DFT results

1. GeO5Sr3 (space group P4/ncc), carbon at the oxygen position (C_O), 16g (0.08, 0.66, 0.4): r2SCAN with HSE06 band edges zero phonon line (electron capture at charge +4) 2.56 eV, relaxation energy (electron capture at charge +4) 1.44 eV, mean phonon energy (electron capture at charge +4) 76 meV, lower bound on the Huang Rhys factor (electron capture at charge +4) 18.9
2. Bi6O20P4Sr (space group P-1), fluorine at the oxygen position (F_O), 2i position, fractional coordinates 0.32, 0.91, 0.9: r2SCAN with HSE06 band edges (remark: further charges may be stable) zero phonon line (hole capture at charge -1) 3.75 eV, relaxation energy (hole capture at charge -1) 1.07 eV, mean phonon energy (hole capture at charge -1) 46 meV, lower bound on the Huang Rhys factor (hole capture at charge -1) 23.0, classical barrier to nonradiative capture (hole capture at charge -1) 1.69 eV, emission peak if radiative (hole capture at charge -1) 2.69 eV
3. ordered In0.5Al0.5N (space group Pna2_1), nitrogen monovacancy (V_N), 4a site at (0.1, 0.15, 0.41): r2SCAN with HSE06 band edges zero phonon line (electron capture at charge +2) 2.10 eV, relaxation energy (electron capture at charge +2) 0.76 eV, mean phonon energy (electron capture at charge +2) 39 meV, lower bound on the Huang Rhys factor (electron capture at charge +2) 19.6, classical barrier to nonradiative capture (electron capture at charge +2) 0.58 eV, emission peak if radiative (electron capture at charge +2) 1.33 eV
4. LaMgO6SrTa (space group Pc), lanthanum monovacancy (V_La): r2SCAN with HSE06 band edges zero phonon line (electron capture at charge +1) 4.22 eV, relaxation energy (electron capture at charge +1) 3.60 eV, mean phonon energy (electron capture at charge +1) 29 meV, lower bound on the Huang Rhys factor (electron capture at charge +1) 126.1, classical barrier to nonradiative capture (electron capture at charge +1) 0.03 eV
5. HgZnS2 (space group P-4m2), interstitial S: r2SCAN with HSE06 band edges zero phonon line (electron capture at charge +1) 0.84 eV, relaxation energy (electron capture at charge +1) 0.45 eV, mean phonon energy (electron capture at charge +1) 42 meV, classical barrier to nonradiative capture (electron capture at charge +1) 0.08 eV
6. chalcopyrite As2MgSn (space group I-42d), tin monovacancy (V_Sn): r2SCAN+rVV10 with HSE06 band edges (remark: further charges may be stable) zero phonon line (electron capture at charge +1) 1.00 eV, relaxation energy (electron capture at charge +1) 0.34 eV, emission peak if radiative (electron capture at charge +1) 0.65 eV, emission width at 300 K (electron capture at charge +1) 0.32 eV
7. monoclinic barium orthotitanate, barium interstitial (Ba_i): r2SCAN with HSE06 band edges (remark: further charges may be stable) zero phonon line (hole capture at charge +1) 4.20 eV, relaxation energy (hole capture at charge +1) 1.03 eV, mean phonon energy (hole capture at charge +1) 63 meV, lower bound on the Huang Rhys factor (hole capture at charge +1) 16.4, classical barrier to nonradiative capture (hole capture at charge +1) 2.45 eV, emission peak if radiative (hole capture at charge +1) 3.17 eV
8. GaAl3O6 (space group R-3), N on O's site, site 18f at 0.01 0.71 0.37: r2SCAN with HSE06 band edges (remark: further charges may be stable) zero phonon line (electron capture at charge 0) 4.10 eV, relaxation energy (electron capture at charge 0) 1.30 eV, mean phonon energy (electron capture at charge 0) 75 meV, lower bound on the Huang Rhys factor (electron capture at charge 0) 17.2, emission peak if radiative (electron capture at charge 0) 2.81 eV
9. BiInSe3 (space group R3m), Se on Bi's site: r2SCAN+rVV10 with HSE06 band edges zero phonon line (hole capture at charge 0) 0.62 eV, relaxation energy (hole capture at charge 0) 0.49 eV, mean phonon energy (hole capture at charge 0) 9 meV, lower bound on the Huang Rhys factor (hole capture at charge 0) 53.7, classical barrier to nonradiative capture (hole capture at charge 0) 0.01 eV
10. Al4SiO8 (space group C2/m), Co on Al's site, site 4i at 0.24 0 0.64: r2SCAN with HSE06 band edges zero phonon line (electron capture at charge +1) 5.55 eV, relaxation energy (electron capture at charge +1) 0.76 eV, mean phonon energy (electron capture at charge +1) 95 meV, lower bound on the Huang Rhys factor (electron capture at charge +1) 7.9, classical barrier to nonradiative capture (electron capture at charge +1) 7.61 eV, emission peak if radiative (electron capture at charge +1) 4.80 eV
11. Hf3O8Sn (space group P2), antimony at the tin position (Sb_Sn): r2SCAN with HSE06 band edges zero phonon line (hole capture at charge -1) 3.53 eV, relaxation energy (hole capture at charge -1) 1.07 eV, mean phonon energy (hole capture at charge -1) 66 meV, lower bound on the Huang Rhys factor (hole capture at charge -1) 16.3, emission peak if radiative (hole capture at charge -1) 2.45 eV
12. MgHgO2 (space group R-3m), F on O's site: r2SCAN with HSE06 band edges zero phonon line (hole capture at charge 0) 2.02 eV, relaxation energy (hole capture at charge 0) 0.68 eV, mean phonon energy (hole capture at charge 0) 46 meV, lower bound on the Huang Rhys factor (hole capture at charge 0) 14.8, classical barrier to nonradiative capture (hole capture at charge 0) 0.67 eV, emission peak if radiative (hole capture at charge 0) 1.35 eV
13. O6SbScTi (space group P-31c), nitrogen at the oxygen position (N_O): r2SCAN with HSE06 band edges (remark: further charges may be stable) zero phonon line (hole capture at charge -1) 2.26 eV, relaxation energy (hole capture at charge -1) 1.13 eV, mean phonon energy (hole capture at charge -1) 60 meV, lower bound on the Huang Rhys factor (hole capture at charge -1) 18.8, classical barrier to nonradiative capture (hole capture at charge -1) 0.29 eV, emission peak if radiative (hole capture at charge -1) 1.13 eV
14. Ca2Ge7O16 (space group P-4b2), nitrogen at the oxygen position (N_O), 8i position, fractional coordinates 0.07, 0.86, 0.34: r2SCAN with HSE06 band edges zero phonon line (hole capture at charge -1) 2.61 eV, relaxation energy (hole capture at charge -1) 1.25 eV, mean phonon energy (hole capture at charge -1) 60 meV, lower bound on the Huang Rhys factor (hole capture at charge -1) 20.9, classical barrier to nonradiative capture (hole capture at charge -1) 0.38 eV, emission peak if radiative (hole capture at charge -1) 1.37 eV
15. strontium orthogermanate (Sr2GeO4) (space group Pna2_1), chlorine at the oxygen position (Cl_O), 4a site at (0.14, 0.33, 0.61): r2SCAN with HSE06 band edges zero phonon line (hole capture at charge -1) 3.90 eV, relaxation energy (hole capture at charge -1) 1.38 eV, mean phonon energy (hole capture at charge -1) 53 meV, classical barrier to nonradiative capture (hole capture at charge -1) 1.15 eV, emission peak if radiative (hole capture at charge -1) 2.52 eV, emission width at 300 K (hole capture at charge -1) 0.73 eV
16. 3C-silicon carbide (space group F-43m), tungsten at the silicon position (W_Si): DD-RSH-CAM zero phonon line (electron capture at charge +2) 1.30 eV, relaxation energy (electron capture at charge +2) 0.36 eV, mean phonon energy (electron capture at charge +2) 102 meV, lower bound on the Huang Rhys factor (electron capture at charge +2) 3.5, classical barrier to nonradiative capture (electron capture at charge +2) 0.62 eV, emission peak if radiative (electron capture at charge +2) 0.94 eV
17. cristobalite-type boron phosphate (space group I-4), oxygen interstitial (O_i): r2SCAN with HSE06 band edges (remark: further charges may be stable) zero phonon line (hole capture at charge -1) 4.81 eV, relaxation energy (hole capture at charge -1) 2.62 eV, emission peak if radiative (hole capture at charge -1) 2.18 eV, emission width at 300 K (hole capture at charge -1) 1.02 eV
18. disilicon dinitride oxide (Si2ON2) (space group Cmc2_1), hafnium at the silicon position (Hf_Si): r2SCAN with HSE06 band edges zero phonon line (hole capture at charge -2) 5.14 eV, relaxation energy (hole capture at charge -2) 2.85 eV, emission peak if radiative (hole capture at charge -2) 2.30 eV, emission width at 300 K (hole capture at charge -2) 0.99 eV
19. CeHf3O8 (space group P-1), yttrium at the cerium position (Y_Ce): r2SCAN with HSE06 band edges zero phonon line (electron capture at charge 0) 2.99 eV, relaxation energy (electron capture at charge 0) 0.95 eV, mean phonon energy (electron capture at charge 0) 46 meV, lower bound on the Huang Rhys factor (electron capture at charge 0) 20.3, classical barrier to nonradiative capture (electron capture at charge 0) 1.10 eV, emission peak if radiative (electron capture at charge 0) 2.04 eV
20. Al2Mg2Se5 (space group P-3m1), manganese at the magnesium position (Mn_Mg): r2SCAN+rVV10 with HSE06 band edges zero phonon line (electron capture at charge +1) 1.57 eV, relaxation energy (electron capture at charge +1) 0.44 eV, mean phonon energy (electron capture at charge +1) 28 meV, lower bound on the Huang Rhys factor (electron capture at charge +1) 15.3, emission peak if radiative (electron capture at charge +1) 1.14 eV
21. Ba4NaO12Sb3 (space group Im-3m), tungsten at the antimony position (W_Sb): r2SCAN with HSE06 band edges (remark: further charges may be stable) zero phonon line (hole capture at charge 0) 3.00 eV, relaxation energy (hole capture at charge 0) 1.03 eV, mean phonon energy (hole capture at charge 0) 75 meV, lower bound on the Huang Rhys factor (hole capture at charge 0) 13.6, classical barrier to nonradiative capture (hole capture at charge 0) 0.95 eV, emission peak if radiative (hole capture at charge 0) 1.98 eV
22. cubic lutetia, cerium at the lutetium position (Ce_Lu), 8a site at (0, 0, 0): r2SCAN with HSE06 band edges zero phonon line (hole capture at charge 0) 3.31 eV, relaxation energy (hole capture at charge 0) 1.00 eV, mean phonon energy (hole capture at charge 0) 61 meV, lower bound on the Huang Rhys factor (hole capture at charge 0) 16.4, classical barrier to nonradiative capture (hole capture at charge 0) 1.32 eV, emission peak if radiative (hole capture at charge 0) 2.30 eV
23. spinel MgSe4Y2, zirconium at the yttrium position (Zr_Y): r2SCAN+rVV10 with HSE06 band edges (remark: further charges may be stable) zero phonon line (hole capture at charge 0) 1.72 eV, relaxation energy (hole capture at charge 0) 0.30 eV, mean phonon energy (hole capture at charge 0) 28 meV, lower bound on the Huang Rhys factor (hole capture at charge 0) 10.9, classical barrier to nonradiative capture (hole capture at charge 0) 1.68 eV, emission peak if radiative (hole capture at charge 0) 1.42 eV
24. O12Tm6U (space group R-3), uranium on the thulium site (U_Tm): r2SCAN with HSE06 band edges (remark: further charges may be stable) zero phonon line (electron capture at charge +3) 2.08 eV, relaxation energy (electron capture at charge +3) 0.68 eV, mean phonon energy (electron capture at charge +3) 62 meV, lower bound on the Huang Rhys factor (electron capture at charge +3) 11.0, classical barrier to nonradiative capture (electron capture at charge +3) 0.73 eV, emission peak if radiative (electron capture at charge +3) 1.40 eV
25. hexagonal molybdenum ditelluride, tellurium monovacancy (V_Te): r2SCAN+rVV10 with HSE06 band edges zero phonon line (hole capture at charge -1) 0.85 eV, relaxation energy (hole capture at charge -1) 0.09 eV, emission peak if radiative (hole capture at charge -1) 0.77 eV, emission width at 300 K (hole capture at charge -1) 0.16 eV
26. AlInO4Zn (space group Cmcm), oxygen monovacancy (V_O), 8g (0.24, 0.51, 0.25): r2SCAN with HSE06 band edges (remark: further charges may be stable) zero phonon line (hole capture at charge 0) 2.24 eV, relaxation energy (hole capture at charge 0) 1.22 eV, mean phonon energy (hole capture at charge 0) 41 meV, lower bound on the Huang Rhys factor (hole capture at charge 0) 29.8, classical barrier to nonradiative capture (hole capture at charge 0) 0.22 eV, emission peak if radiative (hole capture at charge 0) 1.03 eV
27. diamond cubic Si (space group Fd-3m), interstitial Ti: r2SCAN with HSE06 band edges (remark: further charges may be stable) zero phonon line (electron capture at charge +2) 0.94 eV, relaxation energy (electron capture at charge +2) 0.07 eV, emission peak if radiative (electron capture at charge +2) 0.87 eV, emission width at 300 K (electron capture at charge +2) 0.14 eV
28. chalcopyrite cadmium germanium arsenide, oxygen at the arsenic position (O_As): r2SCAN+rVV10 with HSE06 band edges zero phonon line (hole capture at charge 0) 0.26 eV, relaxation energy (hole capture at charge 0) 0.36 eV, mean phonon energy (hole capture at charge 0) 12 meV, classical barrier to nonradiative capture (hole capture at charge 0) 0.01 eV
29. ZB indium(III) phosphide, oxygen at the phosphorus position (O_P): DD-RSH-CAM zero phonon line (hole capture at charge 0) 1.12 eV, relaxation energy (hole capture at charge 0) 0.15 eV, mean phonon energy (hole capture at charge 0) 28 meV, lower bound on the Huang Rhys factor (hole capture at charge 0) 5.5, classical barrier to nonradiative capture (hole capture at charge 0) 1.54 eV, emission peak if radiative (hole capture at charge 0) 0.97 eV
30. Ba4O10Ti3 (space group Fmm2), aluminum at the titanium position (Al_Ti), 8c site (0, 0.14, 0.49): r2SCAN with HSE06 band edges zero phonon line (electron capture at charge 0) 2.97 eV, relaxation energy (electron capture at charge 0) 1.12 eV, mean phonon energy (electron capture at charge 0) 54 meV, lower bound on the Huang Rhys factor (electron capture at charge 0) 20.7, classical barrier to nonradiative capture (electron capture at charge 0) 0.77 eV, emission peak if radiative (electron capture at charge 0) 1.85 eV
31. anti-CdCl2-type caesium oxide, thulium at the cesium position (Tm_Cs): r2SCAN+rVV10 with HSE06 band edges (remark: further charges may be stable) zero phonon line (electron capture at charge +2) 1.35 eV, relaxation energy (electron capture at charge +2) 0.51 eV, mean phonon energy (electron capture at charge +2) 38 meV, classical barrier to nonradiative capture (electron capture at charge +2) 0.36 eV, emission peak if radiative (electron capture at charge +2) 0.85 eV, emission width at 300 K (electron capture at charge +2) 0.41 eV
32. γ-yttrium pyrosilicate (space group P2_1/c), oxygen interstitial (O_i): r2SCAN with HSE06 band edges zero phonon line (electron capture at charge 0) 3.76 eV, classical barrier to nonradiative capture (electron capture at charge 0) 0.00 eV